According to DFT (PBEsol), GeSi2 (C2/m) (under -3% of biaxial strain in the (001) plane ({311} on the underlying cubic axes)) has a theoretical ε(lowest unoccupied) − ε(highest occupied) of 0.071 eV.
According to DFT (PBEsol), TaHfCN (P4/mmm) has a mass per unit volume of 14.31 g/cm3, an avg. NN distance rNN of 2.231 Å, a cell length a of 3.156 Å, a c lattice constant of 4.491 Å and a mean Ta-site bond distance (CN = 6) of 2.236 Å.
According to DFT (PBE), CsFe2O3(OH) (Ama2) has a formation enthalpy of -1.4 eV atom⁻¹.
According to DFT (PBE), cubic YLuO3 (Pm-3m) has an orientationally averaged effective hole mass (harmonic average) of 0.621 m_0.